Calculations on PS2 (C2, no. 5) with rev-vdW-DF2 (remark: doubtful: it relaxed to a cell whose proportions differ from the given one's by over 8%) yield a ΔHf of -0.2 eV atom⁻¹.